{"formula": "Ga_Si substitutional impurity at the NiSi2(110)∥Si(110) interface", "case": "incorporated dose: 1.59x10^14 at/cm2", "xc": "r2SCAN", "remark": "an idealized interface; this method failed its lab check", "Schottky barrier height change for electrons relative to the clean interface [eV]": 0.01}
{"formula": "Pt_Mo at the MoSi2(110)/Si(111) interface", "case": "incorporated dose: 0.49x10^14 at/cm2", "xc": "r2SCAN", "remark": "another sort of site lies lower; a nearly equal site gives another shift; an idealized interface; this method failed its lab check", "Schottky barrier height change for electrons relative to the clean interface [eV]": -0.09}
{"formula": "Si→Ga substitution at the NiSi(100)/Si(111) junction interface", "case": "incorporated dose: 1.3x10^14 at/cm2", "xc": "HSE06", "remark": "an idealized interface; the same calculation in r2SCAN failed its lab check", "Schottky barrier height change for electrons relative to the clean interface [eV]": 0.08}
{"formula": "Si→Ga substitution at the TiSi(111)/Si(001) junction interface", "case": "incorporated dose: 0.56x10^14 at/cm2", "xc": "r2SCAN", "remark": "an idealized interface; this method failed its lab check", "Schottky barrier height change for electrons relative to the clean interface [eV]": 0.01}
{"formula": "C49-TiSi2(010)/Si(001) interface with N substituted for Si", "case": "incorporated dose: 1.69x10^14 at/cm2", "xc": "HSE06", "remark": "another sort of site lies lower; an idealized interface; the same calculation in r2SCAN failed its lab check", "Schottky barrier height change for electrons relative to the clean interface [eV]": 0.01}
{"formula": "Ge→S substitution at the NiGe(010)/Ge(001) junction interface", "case": "incorporated dose: 1.55x10^14 at/cm2", "xc": "r2SCAN", "remark": "the Fermi level reaches a band edge; an idealized interface; this method failed its lab check", "Schottky barrier height change for electrons relative to the clean interface [eV]": 0.01}
{"formula": "Se_(Ge,Si) at the CoSi2(001)/Si0.5Ge0.5(001) interface", "case": "incorporated dose: 0.81x10^14 at/cm2", "xc": "r2SCAN", "remark": "an idealized interface; this method failed its lab check", "Schottky barrier height change for electrons relative to the clean interface [eV]": -0.18}